{"compound": "NaFePO4", "space_group": "Pnma", "lab value": "refractive index 1.695 (maricite, at 589 nm)", "method": "r2SCAN+U and HSE06", "high-frequency dielectric constant ε_∞": 2.86, "lattice contribution to the permittivity ε_latt": 7.60, "n": 1.69, "birefringence": 0.023, "reflectance in the transparent region below the gap": 0.066, "electronic contribution to the polarizability [Å³ per formula unit]": 7.10}
{"compound": "La₂Mg₁₅In₂", "space_group": "R3̄m, rhombohedral", "method": "r2SCAN meta-GGA", "ε_2^inter(3 eV)": 11, "ε_2^inter(5 eV)": 1.9}
{"compound": "CaY2Au3", "space_group": "P4/mmm", "method": "r2SCAN meta-GGA", "CIELAB lightness L*": 73, "a* value": 11, "CIE b*": 20, "CIELAB chroma": 23}
{"compound": "SrSbAs", "space_group": "P2₁/m, monoclinic", "method": "r2SCAN+rVV10", "free-carrier plasma frequency [eV]": 2.88, "√⟨v_F²⟩ [×10⁵ m/s]": 5.89, "ρ·λ [×10⁻¹⁶ Ω m²]": 38.3, "ħω_p,min [eV]": 1.28, "maximum Drude plasma frequency [eV]": 4.01, "ρλ product along the best axis [×10⁻¹⁶ Ω m²]": 22.9}
{"compound": "CrNi₆Cu", "space_group": "P4/mmm, tetragonal", "method": "r2SCAN meta-GGA", "density of states at the Fermi energy [per eV per atom]": 0.90}
{"compound": "HfZrSnTe₆", "space_group": "P3m1, trigonal", "method": "DFT-LDA", "heat of formation [eV atom⁻¹]": -0.59}
{"compound": "Hf₃Zn₂CdGa₆", "space_group": "C2/m, monoclinic", "method": "r2SCAN+D3(BJ)-ATM", "average DOS within approximately ±0.4 eV of the Fermi level [states/eV per atom]": 0.264, "ΔH_mix relative to HfZnGa₂ (P4/mmm) and HfCdGa₂ (P4/mmm) [meV atom⁻¹]": 10.29}
{"compound": "K₄SnSiS₆", "space_group": "P1, triclinic", "method": "r2SCAN+rVV10", "calculated direct gap E_g^dir [eV]": 2.90, "calculated band gap in the presence of spin-orbit coupling [eV]": 2.88}
{"compound": "TiS₃(001) contacted by NiAl(110)", "method": "r2SCAN+rVV10 with HSE06 band edges", "remark": "this method failed a lab check: a barrier's change between two metals on one substrate", "n-type Schottky barrier height [eV]": 0.18, "p-type Schottky barrier height [eV]": 0.91}
{"compound": "KY(TeO₃)₂", "space_group": "Pnma, orthorhombic", "method": "r2SCAN meta-GGA", "main component V_zz of the EFG tensor at K [×10²¹ V/m²]": 1.36, "quadrupole asymmetry parameter for potassium": 0.32, "modulus of the potassium nuclear quadrupole coupling e²Qq/h [MHz]": 1.98, "frequency of the uppermost K NQR line [MHz]": 1.01, "main component V_zz of the EFG tensor at Y [×10²¹ V/m²]": 1.36, "quadrupole asymmetry parameter for yttrium": 0.35}
{"compound": "ZrRhP", "space_group": "Pnma, orthorhombic", "method": "r2SCAN meta-GGA", "rms displacement of P along the a axis at 298 K [Å]": 0.064, "rms vibrational amplitude of P in the b direction at 298 K [Å]": 0.060, "√⟨u_c²⟩ of P at 298 K [Å]": 0.064}
{"compound": "C16H16O14U", "space_group": "P-1", "method": "r2SCAN+rVV10 shifted to the HSE06 gap", "RI at 589 nm (vibration direction 57° from a)": 1.60, "refractive index at 589 nm at 46° to the c axis": 1.91, "refractive index n at 43° from [010] (λ = 589 nm)": 2.10}
{"compound": "Sr3Pd2Ag", "space_group": "Pnma", "method": "r2SCAN meta-GGA", "(ρλ)_max (worst transport axis) [×10⁻¹⁶ Ω m²]": 37.0}
{"compound": "Hf2AuP", "space_group": "R-3m", "method": "r2SCAN meta-GGA", "real part ε_1 of the complex permittivity for 633 nm light": -2.8, "optical dielectric constant (imaginary part, 633 nm)": 18}
{"compound": "MoMnIr₆", "space_group": "P6̄m2, hexagonal", "method": "r2SCAN meta-GGA", "remark": "not the ground state", "average volume per atom [Å^3/atom]": 14.2}
{"compound": "Ba₄Fe₄O₁₁", "space_group": "P1, triclinic", "method": "r2SCAN+U", "E_hull [meV atom⁻¹]": 14, "density [g/cm3]": 5.95}
{"compound": "FeZrO4", "space_group": "P21/c", "method": "r2SCAN+U", "heat of formation [eV atom⁻¹]": -2.44}
{"compound": "CsSb(PO4)2", "space_group": "R-3", "method": "r2SCAN + SOC", "spin-orbit-induced spin splitting in the valence band [meV]": 0.00, "spin-splitting parameter α of the valence band [eV Å]": 0.00, "spin-splitting energy ΔE (CB) [meV]": 0.00, "conduction band spin splitting parameter α_c [eV Å]": 0.00}
{"compound": "MnFe", "space_group": "Pm3̄m, cubic", "method": "DFT-LDA", "average DOS within approximately ±0.2 eV of the Fermi level [states/eV per atom]": 1.191, "⟨v_F⟩ [10⁵ m/s]": 3.048, "spin polarisation in the vicinity of the Fermi level [%]": 47.68, "largest on-site spin moment [Bohr magnetons]": 1.725}
{"compound": "Mg₆AuIn", "space_group": "P4/mmm, tetragonal", "method": "r2SCAN meta-GGA", "ε_2^inter(0.5 eV)": 148, "ε_2^inter(0.75 eV)": 47, "ε_2^inter(1 eV)": 29, "ε_2^inter(1.25 eV)": 32, "ε_2^inter(1.5 eV)": 38, "ε_2^inter(2 eV)": 18}
{"compound": "HfVSn", "space_group": "P4/nmm, tetragonal", "method": "r2SCAN meta-GGA", "remark": "elastically unstable", "density [g/cm3]": 9.89}
{"compound": "LaRuIrGe₂", "space_group": "I4̄m2, tetragonal", "method": "r2SCAN meta-GGA", "wavelength at the reflectance minimum [nm]": 390, "reflectivity at the dip [%]": 38}
{"compound": "a-Si₀.₆₇C₀.₁₃H₀.₂ (2.402 g/cm3)", "method": "r2SCAN+rVV10", "remark": "a learned potential made the glass; the alloy has partly unmixed", "Cahill-Pohl minimum thermal conductivity at 300 K [W/mK]": 1.2, "high-temperature minimum thermal conductivity (Cahill model) [W/mK]": 1.6, "longitudinal sound velocity v_l [km/s]": 7.74, "transverse speed of sound [km/s]": 4.33}
{"compound": "Pt₂NiGa", "space_group": "I4/mmm, tetragonal", "method": "HSE03", "average DOS within approximately ±0.4 eV of the Fermi level [states/eV per atom]": 0.392, "spin polarisation in the vicinity of the Fermi level [%]": -56.15, "largest on-site spin moment [Bohr magnetons]": 1.197}
{"compound": "TlHgGaF₆", "space_group": "P312, trigonal", "method": "r2SCAN shifted to the HSE06 gap", "direct-transition absorption onset at α = 1 × 10⁴ cm⁻¹ [eV]": 4.16, "calculated onset energy in excess of the band gap E_g [eV]": 0.27, "direct-transition absorption onset at α = 10 × 10⁴ cm⁻¹ [eV]": 4.67, "direct contribution to the absorption coefficient at 589 nm [per μm]": 0.00, "ideal PCE at 0.5 μm absorber thickness (direct transitions only) [%]": 0.0}
{"compound": "BeAg₂SiS₄", "space_group": "I4̄, tetragonal", "method": "DD-PBE0", "calculated electronic band gap [eV]": 3.48}
{"compound": "Na₅Co₃F₁₂", "space_group": "P1̄, triclinic", "method": "r2SCAN+U", "bulk elastic modulus [GPa]": 64}
{"compound": "SrLa", "space_group": "P4/nmm, tetragonal", "method": "MACE-MPA-0 (machine-learned potential)", "heat of formation [eV atom⁻¹]": 0.06}
{"compound": "Ti₂V₂C₇S₈", "space_group": "P3, trigonal", "system": "j: 0.2, double counting: fixed, bands: r2scan, kelvin: 600", "method": "r2SCAN+DMFT at 600 K with J = 0.2 eV and a fixed double counting", "magnetic-ion PDOS normalized to the total DOS at the poorer DMFT gap edge (0 when the gap is absent or determined by a wide band) [%]": 0.00}
{"compound": "FeTiO₃F", "space_group": "Pc, monoclinic", "method": "r2SCAN+U", "remark": "not an altermagnet", "transport spin polarization for the optimal current direction [%]": 0.00, "max. AM spin splitting [eV]": 0.00, "mean altermagnetic band splitting [eV]": 0.000}
{"compound": "Ga₄SnSb₂Se", "space_group": "I4̄2m, tetragonal", "method": "perturbation theory (r2SCAN)", "ε_∞ used in AMSET": 15.4}
{"compound": "YSi₃", "space_group": "I4/mmm, tetragonal", "method": "optB88-vdW", "average DOS within approximately ±0.4 eV of the Fermi level [states/eV per atom]": 0.363}